- VFe4AlSi2 (space group R-3m): r2SCAN average vibrational frequency of the vanadium atoms 285 cm⁻¹, average vibrational frequency of the iron atoms 281 cm⁻¹, average vibrational frequency of the aluminum atoms 366 cm⁻¹, average vibrational frequency of the silicon atoms 349 cm⁻¹
- Sc2Te3 (space group Fddd), applied [100]–[001] shear of +1.2%: HSE06 calculated min. direct gap 0.684 eV, strain-induced change in total energy 0.383 meV atom⁻¹, τ 0.341 GPa
- LaGa6 (space group P4/nbm): r2SCAN wavelength at the reflectance minimum 460 nm, dip reflectivity R_dip 59 %
- Sr2CaBiO6 (space group P21/c): HSE06 calculated Eg^dir 0.19 eV
- Ag8InSn2 (space group C2/m): r2SCAN EFG tensor eigenvalue Vzz for In 16.9 ×10²¹ V/m², EFG asymmetry (In) 0.87, abs(CQ) for In 315 MHz, highest nuclear quadrupole resonance frequency of indium 49.2 MHz, EFG tensor eigenvalue Vzz for Sn 19.3 ×10²¹ V/m², EFG asymmetry (Sn) 0.16
- amorphous Si0.67Zr0.24B0.09O1.521N0.29: r2SCAN+rVV10 (remark: a learned potential made the glass) mass per unit volume 3.080 g/cm3, Young's modulus 88.8 GPa, average number of nearest neighbors per cation 4.24, average bond distance 1.765 Å, E_form -2.71 eV/atom
- MnWO4 (space group Cmcm): r2SCAN+U antiferromagnetic transition temperature 13 K, magnetic transition temperature (MFA) 22 K, asymptotic Curie temperature -26 K, spin-wave bandwidth 2.2 meV, maximum spin-wave velocity 0.90 km/s, lowest magnon propagation speed 0.55 km/s [measured: MnWO4 (P2/c): Curie-Weiss temperature -72.59 K (high-temperature Curie-Weiss fit with temperature-independent term, DC susceptibility); MnWO4 (monoclinic, P2/c): Néel temperature 14.4 K]
- KNaThF6 (space group P-3): r2SCAN averaged K self-IFC 46 N/m, averaged Na self-IFC 50 N/m, averaged Th self-IFC 370 N/m, averaged F self-IFC 86 N/m
- BeMnSi2O6 (space group C2/c): r2SCAN+U heat of formation -2.9 eV/atom
- film of BiOF(001) on Bi2GeTe4(0001): r2SCAN+rVV10 work of separation 0.30 J/m2, shortest nearest-neighbour distance across the interface 3.43 Å, interface dipole potential 0.17 eV
- Hf2MnPd (space group P4/mmm): r2SCAN heat of formation -0.4 eV/atom
- LaMg4Sn2 (space group P42/mnm): r2SCAN N(EF) with SOC 0.31 per eV per atom
- Mg2Pb (space group Fm-3m): vdW-DF2 longitudinal sound velocity 3.15 km/s, transverse elastic wave velocity 1.83 km/s, characteristic Debye temperature Θ 195 K [measured: Debye temperature 274 K]
- CaRhSbO6 (space group P-31c): r2SCAN EFG tensor eigenvalue Vzz for Sb 6.62 ×10²¹ V/m², EFG asymmetry (Sb) 0.51, abs(CQ) for Sb 86.9 MHz, highest nuclear quadrupole resonance frequency of antimony 24.9 MHz, EFG tensor eigenvalue Vzz for O -8.20 ×10²¹ V/m², EFG asymmetry (O) 0.81
- C8H20F6N4O6PRh2 (space group P-1): r2SCAN+rVV10 hole mass 15° off the (010) normal 11 m0, mh at 15° to [100] 15 m0
- In2MoO4(TeO3)2 (space group P21/c), point defect V_{O}, on the 4e position, fractional coordinates 0.39, 0.58, 1.0: DD-RSH-CAM (remark: further charges may be stable) charge-state transition level (+2/+1) referenced to the VBM 2.53 eV, charge-state transition level (+2/+1) under the CBM 2.26 eV